Task: estimate the r2SCAN+rVV10 result for Cd2SnGeAs4 (space group I-4).
Answer: heat capacity at constant volume (50 K) 73.6 J/(mol K), heat capacity at constant volume (100 K) 133.6 J/(mol K), heat capacity at constant volume (200 K) 177.6 J/(mol K), heat capacity at constant volume (298 K) 188.8 J/(mol K), heat capacity at constant volume (600 K) 196.8 J/(mol K) and heat capacity at constant volume (1000 K) 198.4 J/(mol K)

Task: estimate the PBEsol+DMFT result for CaRu2S5O (space group Cm) (-1% uniaxial strain along [100]).
Answer: electronic specific heat coefficient Cel/T 10.476 mJ/(mol K²)

Task: estimate the PBEsol+DMFT result for CrPt5 (space group P4/mmm) (-0.5% biaxial strain in the (001) plane).
Answer: electronic specific heat coefficient Cel/T 24.516 mJ/(mol K²)

Q: What does r2SCAN give for Y2Sc3Ru2 (space group C2/m)?
A: The energy above the ground-state hull is 52 meV/atom, the cohesive energy (E_coh) is 5.06 eV per atom, the DOS at EF is 0.94 per eV per atom, the bare Sommerfeld coefficient is 15.47 mJ/(mol K²) and the ρ is 5.39 g/cm^3.

Task: estimate the r2SCAN result for CrPa4O10 (space group P-1).
Answer: energy above the ground-state hull 34 meV/atom, cohesive energy (E_coh) 7.40 eV per atom, DOS at EF 0.34 per eV per atom, bare Sommerfeld coefficient 12.0 mJ/(mol K²), ρ 9.63 g/cm^3 and ΔEf with SOC -3.596 eV per atom

Q: What does r2SCAN give for IrSnGe (space group F-43m)?
A: The energy above the ground-state hull is 81 meV/atom, the cohesive energy (E_coh) is 4.96 eV per atom, the DOS at EF is 0.44 per eV per atom, the bare Sommerfeld coefficient is 3.09 mJ/(mol K²), the ρ is 10.88 g/cm^3 and the ΔEf with SOC is -0.190 eV per atom.

Task: estimate the r2SCAN result for ZrTiNi2Ge4 (space group P4mm).
Answer: energy above the ground-state hull 89 meV/atom, cohesive energy (E_coh) 4.91 eV per atom, DOS at EF 0.59 per eV per atom, bare Sommerfeld coefficient 11.04 mJ/(mol K²) and ρ 7.40 g/cm^3

Q: What does r2SCAN give for RbV5S8 (space group Cm)?
A: The heat capacity at constant volume (50 K) is 57 J/(mol K), the heat capacity at constant volume (100 K) is 161 J/(mol K), the heat capacity at constant volume (200 K) is 274 J/(mol K), the heat capacity at constant volume (298 K) is 311 J/(mol K), the heat capacity at constant volume (600 K) is 339 J/(mol K) and the heat capacity at constant volume (1000 K) is 346 J/(mol K).

Task: estimate the r2SCAN result for Hf5Ge4 (space group Pnma).
Answer: vib. entropy (50 K) 33.3 J/(mol K), vib. entropy (100 K) 111.6 J/(mol K), vib. entropy (200 K) 236.7 J/(mol K), vib. entropy (298 K) 319.5 J/(mol K), vib. entropy (600 K) 471.6 J/(mol K) and vib. entropy (1000 K) 585.9 J/(mol K)

Q: What does r2SCAN give for Zr4Al2S (space group C2/m)?
A: The energy above the ground-state hull is 41 meV/atom, the cohesive energy (E_coh) is 5.53 eV per atom, the DOS at EF is 0.63 per eV per atom, the bare Sommerfeld coefficient is 10.36 mJ/(mol K²) and the ρ is 5.34 g/cm^3.

Task: estimate the r2SCAN result for Ti6NbPt5 (space group P2/m).
Answer: energy above the ground-state hull 59 meV/atom, cohesive energy (E_coh) 6.07 eV per atom, DOS at EF 0.67 per eV per atom, bare Sommerfeld coefficient 18.8 mJ/(mol K²), ρ 11.87 g/cm^3 and ΔEf with SOC -0.825 eV per atom

Task: estimate the PBEsol+DMFT result for La2PdSn (space group P4/mmm).
Answer: electronic specific heat coefficient Cel/T 6.140 mJ/(mol K²)